DFT results

compound & symmetry & functional & result \\
\hline
Mg3ZnSi2O8 & R-3m & DFT (PBE) & cell volume V (hexagonal axes) 409.3 Å³; number of formula units Z 3 \\
LiCdAlTe3 & Cm & MACE-MPA-0 (machine-learned potential) & cell volume V 388.3 Å³; number of formula units Z 2; volume per atom 32.36 Å³ \\
Rh2FeGa & Fm-3m & r2SCAN meta-GGA & cell volume V (16 atoms) 214.6 Å³; volume per atom 13.41 Å³ \\
rhombohedral HfTiC & R3m, no. 160 & vdW-DF-C09 & cell volume V (hexagonal axes, Z = 3) 129.7 Å³ \\